First-principles data

crystal  symmetry  case  functional  remark  result
γ-Y2Si2O7  P21/c  interstitial O  r2SCAN with HSE06 band edges  -  no. of unpaired e⁻ (charge +2) 2; no. of unpaired e⁻ (charge +1) 1; no. of unpaired e⁻ (charge 0) 0.00; no. of unpaired e⁻ (charge -2) 0.00
O12SeY6  R-3  V_Y  r2SCAN with HSE06 band edges  -  no. of unpaired e⁻ (charge -3) 0.00
cesium nitrite  P3_121  O_i  r2SCAN with HSE06 band edges  -  no. of unpaired e⁻ (charge 0) 0.00; no. of unpaired e⁻ (charge -1) 1; no. of unpaired e⁻ (charge -2) 0.00
Cu6NbSe8Ta  F-43m  N_Se, site 16e at 0.12 0.12 0.12  r2SCAN with HSE06 band edges  further charges may be stable  no. of unpaired e⁻ (charge 0) 1; no. of unpaired e⁻ (charge -1) 0.00
orthorhombic SiS2  Ibam  P on Si's site  r2SCAN+rVV10 with HSE06 band edges  -  no. of unpaired e⁻ (charge +1) 0.00; no. of unpaired e⁻ (charge 0) 1; no. of unpaired e⁻ (charge -1) 0.00
Li2CdSnS4  Pmn21  interstitial H  r2SCAN with HSE06 band edges  -  no. of unpaired e⁻ (charge +1) 0.00; no. of unpaired e⁻ (charge 0) 1; no. of unpaired e⁻ (charge -1) 0.00
Cd3Mg2Se5  I-4m2  V_Mg  r2SCAN+rVV10 with HSE06 band edges  -  no. of unpaired e⁻ (charge +2) 0.00; no. of unpaired e⁻ (charge -1) 1; no. of unpaired e⁻ (charge -2) 0.00
stephanite (Ag5S4Sb)  -  Sb_S, site 4a at 0 0.48 0.97  r2SCAN with HSE06 band edges  -  no. of unpaired e⁻ (charge +1) 0.00; no. of unpaired e⁻ (charge 0) 1; no. of unpaired e⁻ (charge -1) 0.00
B-niobium(V) oxide  C2/c  F_O, site 8f at 0.11 0.45 0.97  r2SCAN with HSE06 band edges  further charges may be stable  no. of unpaired e⁻ (charge +1) 0.00; no. of unpaired e⁻ (charge 0) 1
As4CdMgSn2  I-4  V_Mg  r2SCAN+rVV10 with HSE06 band edges  -  no. of unpaired e⁻ (charge +1) 1; no. of unpaired e⁻ (charge 0) 0.00; no. of unpaired e⁻ (charge -2) 0.00
rock salt strontium selenide  -  Li_Sr  r2SCAN+rVV10 with HSE06 band edges  further charges may be stable  no. of unpaired e⁻ (charge 0) 1; no. of unpaired e⁻ (charge -1) 0.00
FRhS  P3m1  Ni_Rh  r2SCAN+rVV10 with HSE06 band edges  further charges may be stable  no. of unpaired e⁻ (charge +1) 0.00; no. of unpaired e⁻ (charge 0) 1; no. of unpaired e⁻ (charge -1) 2